Calculated properties

| Formula | Space group | System | Theory | Remark | Result | experimental value |
|---|---|---|---|---|---|---|
| Ba3Lu2O7 | I4/mmm | +2% biaxial strain in the (110) plane | DFT-r2SCAN | - | DOS within ~0.4 eV of EF 0.960 states/eV per atom; E_strain 7.702 meV/atom; ⟨σ∥⟩ (tension positive) 3.431 GPa | - |
| AlB2-type MgB2 | - | - | DFT-HSE06 | doubtful: it includes the strain energy of another functional's geometry | formation energy -0.12 eV atom⁻¹ | formation enthalpy = -13.3 kcal/mol (298 K) |
| tetragonal Rh4VMg3 | P4/mmm | - | MACE-MPA-0 (machine-learned potential) | - | bulk modulus B0 135 GPa | - |
| Cd0.5Zn0.5GeAs2 | I-42d | random alloy | DFT-HSE06 | - | calculated electronic band gap 0.77 eV | - |
| cubic Rh7Dy4Ge6 | Im-3m | - | DFT-r2SCAN | - | interband ε2 at 3 eV 17; interband ε2 at 5 eV 9.2 | - |
| monoclinic SnAg2Ca2 | C2/c | - | DFT-r2SCAN | - | worst-axis resistivity scaling figure of merit ρ0 × λ 58.4 ×10⁻¹⁶ Ω m² | - |
| CsSbH2Br8 | P-1 | - | DFT-HSE06 | - | calculated direct gap Eg^dir 2.00 eV; calculated SOC-corrected band gap 1.97 eV; calculated minimum direct band gap with spin-orbit coupling 1.97 eV | - |
| tetragonal Mo5Ru2Nb | I4/mmm | - | PET-OMAD-S (machine-learned potential) | - | minimum optical phonon frequency ω_min at the Γ point (imaginary modes negative) -85.91 cm⁻¹ | - |
| tetragonal Cs2SeBr4Cl2 | I4/mmm | - | r2SCAN+rVV10 shifted to the HSE06 gap | - | calculated absorption onset relative to the band gap 0.38 eV; threshold energy for direct absorption of 10 per micrometer 3.00 eV; optical absorption coefficient for vertical transitions at a wavelength of 589 nm 0.00 per μm; photovoltaic efficiency limit of a 0.5 μm film from direct optical transitions 4.7 % | - |
| Ba2PdPoO6 | Fm-3m | - | r2SCAN shifted to the HSE06 gap | - | optical absorption coefficient for vertical transitions at a wavelength of 589 nm 48 per μm; photovoltaic efficiency limit of a 0.5 μm film from direct optical transitions 23.1 % | - |
| cubic Ru4NbSc | F-43m | using the ScNbCo4 cell parameters | DFT-PBEsol | without LO-TO splitting | highest Γ-point phonon frequency 484 cm⁻¹ | - |
| KPrSiSe4 | P21 | - | r2SCAN+rVV10 | 4f levels left out | Ps 7.9 μC cm⁻²; ferroelectric switching barrier (upper bound) 4.1 meV/atom; polar double-well depth (upper bound) 4.1 meV/atom; upper limit on the intrinsic ferroelectric switching field Esw 4.6 MV/cm; energy difference ΔE (non-polar reference minus polar structure) 4.1 meV/atom | - |